DFT results

LaLuO3 (space group Pnma), 4d core orbital of lutetium, reference: lutetium, in space group 194 by r2SCAN meta-GGA -> core-level shift -1.84 eV, initial-state core-level shift -3.73 eV, relaxation contribution to the binding energy shift 1.89 eV